Computed values

NbTa [Cmmm] was studied in HSE06, where its calculated band gap equals 0.00 eV.
Ga2O3 [Pbcn] (+2% uniaxial strain along [001]) was studied in HSE06, where its lowest optical phonon at the zone centre (negative if imaginary) equals 136.0 cm⁻¹.